Hg2Se5 (space group C2), temperature: 600, bands: hse06, carriers: electrons, doping: 19 by AMSET without the carriers' screening of phonons (r2SCAN's bands fitted to HSE06's, with spin-orbit coupling) => intrinsic electron–polar-phonon scattering rate at 600 K 158.9 per ps